Calculated properties

When the (110) surface of MgCd2ZnSe4 (space group I-4) is calculated with r2SCAN+rVV10, the surface energy per unit area is 0.5 J/m².
We ran r2SCAN on a (100)-oriented MnFe surface (space group Pm3̄m) and found that its surface energy per unit area is 2.0 J/m².
When a (110)-oriented NiIr₂ surface (space group Immm) (NiIr₂ termination above NiIr₂) is calculated with r2SCAN, the surface energy per unit area is 2.3 J/m².
When a (110)-oriented Y₂Au₂In surface (space group P4/mbm) (a half-occupied layer of In termination above Y) is calculated with r2SCAN, the surface energy per unit area is 1.2 J/m².
When a (101̄)-oriented La₆Sb₅Te surface (space group C2/m) (La₆Sb₅Te termination above La₆Sb₅Te) is calculated with r2SCAN+rVV10, the surface energy per unit area is 0.7 J/m².
When a (111)-oriented MnBeB₃ surface (space group P2₁/m) (spin polarization neglected) is calculated with r2SCAN, the surface energy per unit area is 2.4 J/m².
When the (041) surface of ScGeTe4 (space group Cmc21) is calculated with r2SCAN+rVV10, the surface energy per unit area is 0.2 J/m².
When a (001)-oriented Sr₄Cu₃Mn₂O₄Se₄ surface (space group Ibam) is calculated with r2SCAN, the surface energy per unit area is 0.7 J/m².
When the (010) surface of Pb2HgUO8 (space group Pmmm) is calculated with r2SCAN, the surface energy per unit area is 0.8 J/m².
We ran r2SCAN on a (110)-oriented Hf₂ZrN surface (space group Cmmm) and found that its surface energy per unit area is 2.2 J/m².
When a (331̄)-oriented InAl₂Sb₃ surface (space group Cc) is calculated with r2SCAN+rVV10, the surface energy per unit area is 0.7 J/m².
When the (110) surface of Mg4Co2Pd5Sb4 (space group P-42m) is calculated with r2SCAN, the surface energy per unit area is 0.8 J/m².
We ran r2SCAN+rVV10 on the (110) surface of AgNTe2 (space group Cmmm) (ending in half a plane of Te over Ag, pattern: 2 of 2 that end so) and found that its surface energy per unit area is 0.3 J/m².
When a (101̄1)-oriented Cs₃Nb₂Br₉ surface (space group P6₃/mmc) (Br termination above Cs) is calculated with r2SCAN+rVV10, the surface energy per unit area is 0.2 J/m².
We ran r2SCAN on a (100)-oriented body-centered cubic magnesium surface (Mg termination above Mg) and found that its surface energy per unit area is 0.8 J/m². In experiments on Mg (P63/mmc), the mean surface energy is 0.79 J/m².
When the (110) surface of NiZnSb (space group F-43m) (ending in half a plane of NiZnSb over NiZnSb) is calculated with r2SCAN, the surface energy per unit area is 1.1 J/m².
We ran r2SCAN+rVV10 on a (010)-oriented Rh₄SnBi₄Sb₃ surface (space group P1) and found that its surface energy per unit area is 1.1 J/m².
We ran r2SCAN on a (100)-oriented gamma-lithium iodate surface (Li termination above O) and found that its surface energy per unit area is 0.4 J/m².
We ran r2SCAN on a (311)-oriented Nb₃Ru₅B₂ surface (space group P4/mbm) and found that its surface energy per unit area is 3.0 J/m².
When the (10-17) surface of YFe2O4 (space group R-3m) (ending in O over half a plane of Fe and O) is calculated with r2SCAN, the surface energy per unit area is 0.9 J/m².
When a (011̄2)-oriented Co₃Os₄ surface (space group R3̄m) is calculated with r2SCAN, the surface energy per unit area is 2.6 J/m².
When a (001)-oriented Ni₂CuZn₂Al₁₀ surface (space group Amm2) (spin polarization neglected) is calculated with PBEsol, the surface energy per unit area is 0.9 J/m².
We ran r2SCAN on a (401)-oriented Sc₅ZrC₄ surface (space group C2/m) and found that its surface energy per unit area is 1.5 J/m².
We ran MS0 on the (001) surface of SrIr4In6 (space group I-42m) (15.0 Å film) (remark: doubtful: it includes the strain energy of another functional's geometry) and found that its surface energy per unit area is 1.4 J/m².
We ran r2SCAN on a (011)-oriented Pd(SeO₃)₂ surface (space group P2₁/c) (O termination above Se and O) and found that its surface energy per unit area is 0.7 J/m².
When a (110)-oriented BaSrMgIn surface (space group F4̄3m) (8.8 Å slab) is calculated with vdW-DF (remark: doubtful: it includes the strain energy of another functional's geometry), the surface energy per unit area is 0.6 J/m².
We ran r2SCAN on a (001)-oriented Hf₂CuGa₃ surface (space group Cm) and found that its surface energy per unit area is 1.7 J/m².
When a (001)-oriented PtSiP surface (space group P2₁/c) is calculated with r2SCAN, the surface energy per unit area is 1.2 J/m².
When a (101̄1)-oriented titanium phosphide surface (space group P6₃/mmc) (a half-occupied layer of P termination above P and Ti) is calculated with r2SCAN, the surface energy per unit area is 1.6 J/m².
When a (331)-oriented half-Heusler VCoSb surface is calculated with r2SCAN, the surface energy per unit area is 1.4 J/m².
We ran r2SCAN on a (001)-oriented LiZr₂N₃ surface (space group Cmcm) and found that its surface energy per unit area is 1.1 J/m².
We ran r2SCAN+rVV10 on a (100)-oriented Li₂TlBr₅ surface (space group Cm) and found that its surface energy per unit area is 0.1 J/m².